{"compound": "monoclinic Na₂CuF₄", "space_group": "P2₁/c, #14", "method": "DFT (r2SCAN)", "unit-cell volume (14 atoms) [Å³]": 166.6, "volume per atom [Å³]": 11.90}
{"compound": "tetragonal TmPaO₄", "space_group": "P4/mmm, #123", "method": "DFT (r2SCAN)", "unit cell volume (Z = 1) [Å³]": 75.24, "volume per atom [Å³]": 12.54}
{"compound": "α-TiPt", "method": "DFT-PBE", "unit cell volume (4 atoms) [Å³]": 62.76, "volume per atom [Å³]": 15.69}
{"compound": "rhombohedral InGa₂AlS₆", "space_group": "R3, #146", "method": "MACE-MPA-0 (machine-learned potential)", "volume of the unit cell (hexagonal axes) [Å³]": 582.9, "number of formula units Z": 3}
{"compound": "InP (indium phosphide)", "method": "PET-OMAD-S (machine-learned potential)", "volume of the unit cell (Z = 4) [Å³]": 203.4}
{"compound": "monoclinic BiRh₃S₆", "space_group": "P2/c, #13", "method": "r2SCAN+rVV10", "conventional cell volume [Å³]": 732.8, "number of atoms in the cell": 40}
{"compound": "wurtzite cadmium selenide", "space_group": "P6₃mc, #186", "method": "PBEsol+D3(BJ)", "cell volume V [Å³]": 109.5, "number of atoms in the cell": 4}
{"compound": "Er5Rh4Ge10", "space_group": "P4/mbm", "method": "DFT (r2SCAN)", "conventional cell volume [Å³]": 709.1, "number of formula units Z": 2}
{"compound": "orthorhombic Cs₂InAs", "space_group": "Amm2, #38", "method": "DFT-PBEsol", "unit cell volume (8 atoms) [Å³]": 335.3}
{"compound": "trigonal Ga₃Y₄BN₈", "space_group": "P3m1, #156", "method": "DFT (r2SCAN)", "volume of the unit cell [Å³]": 228.0, "number of atoms in the cell": 16}
{"compound": "tetragonal CdMnOS", "space_group": "P4/nmm, #129", "method": "DFT-PBEsol", "remark": "not the ground state", "unit cell volume (Z = 2) [Å³]": 131.7, "volume per atom [Å³]": 16.47}
{"compound": "monoclinic Hg₄S₃Te", "space_group": "Cm, #8", "method": "DFT-PBEsol", "cell volume (16 atoms) [Å³]": 440.7, "volume per atom [Å³]": 27.54}